[r2SCAN+rVV10] CaMo6Te8 (space group R-3): enthalpy of formation = -0.47 eV/atom